Pb₄O₂SBr₂ (C2/m) by DFT (PBEsol) → lowest ω_opt(Γ) (< 0 if imaginary) 45.81 cm^-1, mean high-frequency relative permittivity 7.279, long-wavelength index of refraction (isotropic average) 2.698